NpK3O2F5 (I4_1/a), Np 4f core electrons, reference: NpN without moments, in space group 225 by r²SCAN -> core-level shift excluding final-state screening 0.42 eV